First-principles data

Within r2SCAN's bands fitted to HSE06's (with spin-orbit coupling), ZnBeTe<sub>2</sub> in I-42d (temperature: 900, bands: hse06, carriers: electrons, doping: 19) is found to have a HSE06+SOC band gap of the bands used of 2.47 eV.